DFT results

TiRhSb (space group P4/nmm); r2SCANh; magnetic moment: 0.00 μB/formula unit
Sc2GeO5 (space group P21/c); r2SCAN meta-GGA; magnetic moment per formula unit: 0.00 μB